Simulation summary

formula & space group & theory & remark & formation energy from the elements [eV per atom] & expt. \\
\hline
rhombohedral TaCu & #166 & r2SCAN & - & 0.31 & - \\
rhombohedral ZrV₂C₂ & #166 & optB88-vdW & doubtful: it includes the strain energy of another functional's geometry & -0.60 & - \\
monoclinic Pt₄V₂O₉ & #15 & r²SCAN+U & - & -1.19 & - \\
monoclinic MoRh & #10 & optB88-vdW & doubtful: it includes the strain energy of another functional's geometry & -0.20 & - \\
trigonal La₂CCl₂ & #164 & PET-OMat-S+D3(BJ) (machine-learned potential) & - & -1.56 & - \\
cubic Tl₆VBr₈ & #225 & r²SCAN+U+rVV10 & - & -0.95 & - \\
orthorhombic AISe (AgInSe₂) & #74 & PET-MAD-S 1.6 (machine-learned potential) & - & -0.42 & AgInSe2 (I-42d): formation enthalpy -241.8 kJ/mol \\
orthorhombic TiNiAl₄ & #24 & HSE06 & doubtful: it includes the strain energy of another functional's geometry & -0.32 & - \\
hexagonal Hf₄AlC₂O & #187 & r2SCAN & - & -1.33 & - \\
cubic La₂BeSiO₆ & #225 & r2SCAN & - & -3.28 & - \\
monoclinic Fe₄Ni₂Pt & #12 & r2SCAN & - & -0.09 & - \\
tetragonal La₅As₄S & #139 & HSE06 & doubtful: it includes the strain energy of another functional's geometry & -1.95 & - \\